DFT results

## ZrNI, two-dimensional structure
PBEsol+U results
average two-dimensional elastic modulus E_2D: 148.5 N/m